First-principles data

[PBEsol+DMFT] N1 Ni1 Sc1 Se1 (space group P4/mmm): electronic heat capacity coefficient γ = 4.816 mJ/(mol K²)
[r²SCAN] Al1 Mn2 Ta1 (space group Fm3̄m): energy above hull = 24 meV/atom, cohesive energy = 4.72 eV/atom, states at Fermi level = 0.55 per eV per atom, unenhanced Sommerfeld coefficient = 5.20 mJ/(mol K²), density = 9.10 g/cm³, formation energy with spin-orbit coupling = -0.219 eV/atom
[r2SCAN+rVV10] amorphous Se₀.₃₇S₀.₃₅Ge₀.₂₈ (remark: a learned potential made the glass): vibrational entropy at 300 K = 4.27 k_B per atom, zero-point energy = 35.7 meV/atom
[PBEsol+DMFT] Co1 Ni2 Ru4 (space group Fmm2): electronic heat capacity coefficient γ = 35.245 mJ/(mol K²)
[PBEsol+DMFT] Hf2 S2 Se4 V1 (space group Cm), in the Hf₂TaS₂Se₄ lattice: electronic heat capacity coefficient γ = 33.183 mJ/(mol K²)
[r²SCAN] B15 Ir12 Zr4 (space group P1̄): energy above hull = 0.0 meV/atom, cohesive energy = 7.08 eV/atom, states at Fermi level = 0.18 per eV per atom, unenhanced Sommerfeld coefficient = 12.7 mJ/(mol K²), density = 13.52 g/cm³, formation energy with spin-orbit coupling = -0.575 eV/atom
[r²SCAN] Ge1 La1 Ni1 Si2 (space group I4mm): energy above hull = 41 meV/atom, cohesive energy = 5.00 eV/atom, states at Fermi level = 0.21 per eV per atom, unenhanced Sommerfeld coefficient = 2.45 mJ/(mol K²), density = 6.16 g/cm³
[r²SCAN] Ba3 O9 Pt2 Y1 (space group P3̄m1): energy above hull = 49 meV/atom, cohesive energy = 5.35 eV/atom, states at Fermi level = 0.56 per eV per atom, unenhanced Sommerfeld coefficient = 19.7 mJ/(mol K²), density = 8.09 g/cm³, formation energy with spin-orbit coupling = -2.228 eV/atom